crystal, space group, system, theory, remark, result
MnNi6Ga, No. 123, "Fe substitutional on Mn (Fe_Mn), 1 in every 4 substituted", r²SCAN, -, density of states within about 0.4 eV of the Fermi level 0.602 states/eV per atom; spin polarisation near the Fermi level -34.94 %; net spin moment of the cell 26.2 μB; largest spin moment on one atom 3.629 μB
Mo7Ag, No. 123, -, HSE12, -, density of states within about 0.4 eV of the Fermi level 0.584 states/eV per atom
hcp Cu, -, -, PBEsol+D3, -, density of states within about 0.4 eV of the Fermi level 0.350 states/eV per atom
Ta2RhAl3, No. 194, -, WC, -, density of states within about 0.4 eV of the Fermi level 0.579 states/eV per atom
Fe3ZnC, Pm-3m, "neutral Fe vacancy, 35-atom cell", GGA-PBEsol, -, density of states within about 0.4 eV of the Fermi level 0.852 states/eV per atom; spin polarisation near the Fermi level -48.87 %; net spin moment of the cell 26.76 μB; largest spin moment on one atom 1.513 μB
Mo12RhPb3, Fm-3, -, GGA-PBEsol, -, density of states within about 0.4 eV of the Fermi level 0.759 states/eV per atom; energy of mixing from Mo3Rh and Mo3Pb in the Pm-3n structure 0.070 meV/atom
RuW3Ni2Cu2Al8, No. 69, -, r²SCAN, -, density of states within about 0.4 eV of the Fermi level 0.477 states/eV per atom; shear modulus (Hill average) 66.22 GPa; Young's modulus (Hill average) 176.0 GPa; Poisson's ratio (Hill average) 0.329; longitudinal speed of sound in a polycrystal 5.536 km/s; transverse speed of sound in a polycrystal 2.794 km/s
SrRhGeSi2, No. 107, "As substitutional on Si (As_Si), 1 in every 10 substituted", r²SCAN+SOC, -, density of states within about 0.4 eV of the Fermi level 0.335 states/eV per atom
Co2Ni, No. 62, -, vdW-DF2, -, density of states within about 0.4 eV of the Fermi level 1.173 states/eV per atom; spin polarisation near the Fermi level -57.78 %; largest spin moment on one atom 1.604 μB
Ru2GaB, No. 15, -, rev-vdW-DF2, -, density of states within about 0.4 eV of the Fermi level 0.440 states/eV per atom
Cu3Si, Pmmn, "neutral Cu-on-Si antisite, 32-atom cell", vdW-DF2, -, density of states within about 0.4 eV of the Fermi level 0.277 states/eV per atom
Ti2NbMo3N6, No. 146, "B substitutional on N (B_N) (site 1 of 2), 1 in every 24 substituted", r²SCAN+SOC, -, density of states within about 0.4 eV of the Fermi level 0.329 states/eV per atom
Ir6Cd3Al2Ga, No. 65, -, MS-B86bl, -, density of states within about 0.4 eV of the Fermi level 0.462 states/eV per atom
Mn2Ni3AlS8, No. 166, -, GGA-PBEsol, -, density of states within about 0.4 eV of the Fermi level 0.561 states/eV per atom; spin polarisation near the Fermi level -13.27 %; largest spin moment on one atom 2.778 μB
NiPt3Si8, Pm-3m, -1.2% biaxial strain in the (110) plane, r²SCAN, -, "density of states within about 0.4 eV of the Fermi level 0.262 states/eV per atom; mean in-plane stress, positive in tension -1.611 GPa"
TiNbCu4Al2, No. 123, -, MS0, -, density of states within about 0.4 eV of the Fermi level 0.496 states/eV per atom; spin polarisation near the Fermi level 5.35 %; largest spin moment on one atom 0.739 μB
Ba5V5O14, No. 164, "F substitutional on O (F_O) (2-fold site), 1 in every 14 substituted", r²SCAN, -, density of states within about 0.4 eV of the Fermi level 0.305 states/eV per atom; spin polarisation near the Fermi level 97.79 %; net spin moment of the cell 8 μB; largest spin moment on one atom 1.784 μB
Sn4SeS4, No. 87, -, r²SCAN, -, density of states within about 0.4 eV of the Fermi level 0.373 states/eV per atom; energy of mixing from Sn4S5 and Sn4Se5 in the I4/m structure -2.103 meV/atom
Cu3Ge, Pm-3m, at 9 GPa, r²SCAN, "doubtful: the average over energy may be far from the value at the Fermi level itself, and can even change the other way", density of states within about 0.4 eV of the Fermi level 0.278 states/eV per atom
Hf2NbCo9, No. 166, -, r²SCAN, -, density of states within about 0.4 eV of the Fermi level 1.311 states/eV per atom
PdAgO2, No. 47, -, GGA-PBEsol, -, density of states within about 0.4 eV of the Fermi level 0.413 states/eV per atom
Sr2Ag3AlSn4, P-4m2, "neutral Ag vacancy (5-fold site), 30-atom cell", r²SCAN, -, density of states within about 0.4 eV of the Fermi level 0.298 states/eV per atom
Hf3Co2Cu3, No. 157, "Rh substitutional on Co (Rh_Co), 1 in every 6 substituted", GGA-PBEsol, -, density of states within about 0.4 eV of the Fermi level 0.756 states/eV per atom
HfZr2PdNi3Sb4, Pm, -, HSE, -, density of states within about 0.4 eV of the Fermi level 0.305 states/eV per atom